Simulation summary

Task: estimate the r2SCAN with HSE06 band edges result for Gd on top of ZnSe(001) (remark: this method failed a lab check: a barrier's change between two contacts on one III–V crystal; this method failed a lab check: a barrier's change between two nitrides or other such compounds on Si or Ge; 4f levels left out).
Answer: n-type Schottky barrier 0.36 eV and p-type Schottky barrier 1.93 eV

Q: What does r2SCAN+rVV10 with HSE06 band edges give for the hexagonal TaS2(0001)/cubic LiI(110) contact, lattice match 3 (remark: this method failed a lab check: a barrier's change between two metals on one substrate)?
A: The n-type Schottky barrier is 4.61 eV and the p-type Schottky barrier is 0.349 eV.

Q: What does r2SCAN with HSE06 band edges give for ZrAl3 on O-terminated diamond(001) (remark: this method failed its lab check)?
A: The n-type Schottky barrier is 2.83 eV and the p-type Schottky barrier is 2.47 eV.

Task: estimate the r2SCAN+rVV10 with HSE06 band edges result for the cubic Nb(110)/orthorhombic SrBi2Ta2O9(110) contact (remark: this method failed a lab check: a barrier's change between two metals on one substrate).
Answer: n-type Schottky barrier 0.675 eV and p-type Schottky barrier 3.06 eV

Q: What does r2SCAN with HSE06 band edges give for CaAg on top of β-Ga2O3(001) (remark: this method failed its lab check)?
A: The n-type Schottky barrier is 0.24 eV and the p-type Schottky barrier is 3.95 eV.

Q: What does r2SCAN with HSE06 band edges give for TiN on top of SiGe(001) (remark: this method failed a lab check: a barrier's change between two nitrides or other such compounds on Si or Ge)?
A: The n-type Schottky barrier is 1.01 eV and the p-type Schottky barrier is 0.0290 eV.

Task: estimate the r2SCAN+rVV10 with HSE06 band edges result for the tetragonal Pt3Ge(211)/orthorhombic Na2PtO2(011) contact (remark: this method failed a lab check: a barrier's change between two metals on one substrate).
Answer: n-type Schottky barrier 1.98 eV and p-type Schottky barrier 1.21 eV

Q: What does r2SCAN with HSE06 band edges give for Ta2Ni on top of β-Ga2O3(010) (remark: this method failed its lab check)?
A: The n-type Schottky barrier is 0.00 eV and the p-type Schottky barrier is 4.18 eV.